When La3Y2Co2 in C2/m, #12 is calculated with r2SCAN, the avg. spin mag. moment per Co integration sphere is 1.36 Bohr magnetons.